First-principles data

## In$_6$PAs$_5$ (P3m1, no. 156)
MACE-MPA-0 (machine-learned potential) results
unit cell volume: 350.2 Å³
number of atoms in the cell: 12

## ThPaSb (P4/nmm, no. 129)
PBE results
unit cell volume (Z = 2): 171.7 Å³